Computed values

Sc₂ZrPdO (P4/mmm, no. 123) by r2SCAN meta-GGA -> energy above hull 126 meV/atom, cohesive energy 5.68 eV/atom, states at Fermi level 0.85 per eV per atom, unenhanced Sommerfeld coefficient 9.95 mJ/(mol K²), density 6.10 g/cm³
Ca₃Si (Pnma, no. 62) by r2SCAN meta-GGA -> energy above hull 73 meV/atom, cohesive energy 3.06 eV/atom, states at Fermi level 0.23 per eV per atom, unenhanced Sommerfeld coefficient 2.20 mJ/(mol K²), density 1.94 g/cm³
winstanleyite (titanium tellurite) (TiTe3O8) by r2SCAN meta-GGA -> vibrational entropy (50 K) 25 J/(mol K), vibrational entropy (100 K) 74 J/(mol K), vibrational entropy (200 K) 175 J/(mol K), vibrational entropy (298 K) 258 J/(mol K), vibrational entropy (600 K) 438 J/(mol K), vibrational entropy (1000 K) 584 J/(mol K)
RbKSi₂ (P23, no. 195) by r2SCAN, harmonic, at constant volume -> harmonic heat capacity at 298 K by r2SCAN 92.8 J/(mol K)
ScZnAlGe₂ (P3m1, no. 156) by r2SCAN meta-GGA -> energy above hull 0.0 meV/atom, cohesive energy 3.78 eV/atom, states at Fermi level 0.17 per eV per atom, unenhanced Sommerfeld coefficient 2.00 mJ/(mol K²), density 4.97 g/cm³
Pu₂SbTe (P4/mmm, no. 123) by r2SCAN+rVV10 -> energy above hull 0.0 meV/atom, cohesive energy 4.42 eV/atom, states at Fermi level 1.46 per eV per atom, unenhanced Sommerfeld coefficient 13.76 mJ/(mol K²), density 9.76 g/cm³, formation energy with spin-orbit coupling -1.190 eV/atom
HoNbO4 (C2/c) by r2SCAN meta-GGA -> vibrational entropy (50 K) 7.2 J/(mol K), vibrational entropy (100 K) 29.4 J/(mol K), vibrational entropy (200 K) 77.4 J/(mol K), vibrational entropy (298 K) 118.2 J/(mol K), vibrational entropy (600 K) 207.6 J/(mol K), vibrational entropy (1000 K) 280.2 J/(mol K)
YTi₂Zn₉ (R3̄m, no. 166) by r2SCAN meta-GGA -> energy above hull 12 meV/atom, cohesive energy 2.53 eV/atom, states at Fermi level 0.33 per eV per atom, unenhanced Sommerfeld coefficient 9.4 mJ/(mol K²), density 6.86 g/cm³
MgWO4 (Pbcn) by r2SCAN meta-GGA -> isochoric heat capacity (50 K) 12.6 J/(mol K), isochoric heat capacity (100 K) 39.6 J/(mol K), isochoric heat capacity (200 K) 84.0 J/(mol K), isochoric heat capacity (298 K) 108.0 J/(mol K), isochoric heat capacity (600 K) 135.6 J/(mol K), isochoric heat capacity (1000 K) 144.0 J/(mol K) [measured: MgWO4 (P2/c): heat capacity 109.89 J/(mol K) (298 K)]
luzonite-type InGa₃N₄ by r2SCAN meta-GGA -> isochoric heat capacity (50 K) 20.0 J/(mol K), isochoric heat capacity (100 K) 57.6 J/(mol K), isochoric heat capacity (200 K) 110.4 J/(mol K), isochoric heat capacity (298 K) 144.8 J/(mol K), isochoric heat capacity (600 K) 182.4 J/(mol K), isochoric heat capacity (1000 K) 192.8 J/(mol K)
LiGa(SeO₃)₂ (I4̄2d, no. 122) by r2SCAN meta-GGA -> isochoric heat capacity (50 K) 30 J/(mol K), isochoric heat capacity (100 K) 78 J/(mol K), isochoric heat capacity (200 K) 145 J/(mol K), isochoric heat capacity (298 K) 184 J/(mol K), isochoric heat capacity (600 K) 228 J/(mol K), isochoric heat capacity (1000 K) 241 J/(mol K)
Si₀.₅C₀.₅:H glass (8 at.% H, ρ = 2.660 g/cm³) by r2SCAN+rVV10 (remark: a learned potential made the glass) -> vibrational entropy at 300 K 1.21 k_B per atom, zero-point energy 112 meV/atom
RaSrPdO₂F₂ (I4mm, no. 107) by r2SCAN meta-GGA -> energy above hull 88 meV/atom, cohesive energy 4.85 eV/atom, states at Fermi level 0.26 per eV per atom, unenhanced Sommerfeld coefficient 4.20 mJ/(mol K²), density 6.96 g/cm³, formation energy with spin-orbit coupling -2.740 eV/atom
Ni3V2O8 (Cmce) by r2SCAN+U -> isochoric heat capacity (50 K) 22 J/(mol K), isochoric heat capacity (100 K) 87 J/(mol K), isochoric heat capacity (200 K) 187 J/(mol K), isochoric heat capacity (298 K) 239 J/(mol K), isochoric heat capacity (600 K) 296 J/(mol K), isochoric heat capacity (1000 K) 313 J/(mol K)
YCu₅Zn₇ (Imm2, no. 44) by r2SCAN meta-GGA -> energy above hull 20 meV/atom, cohesive energy 2.82 eV/atom, states at Fermi level 0.46 per eV per atom, unenhanced Sommerfeld coefficient 14.0 mJ/(mol K²), density 7.85 g/cm³
PrCrGe3 (P63/mmc) by r2SCAN meta-GGA -> energy above hull 46 meV/atom, states at Fermi level 0.24 per eV per atom, unenhanced Sommerfeld coefficient 2.90 mJ/(mol K²), density 7.00 g/cm³, net moment without 4f moments 0.00 μB per formula unit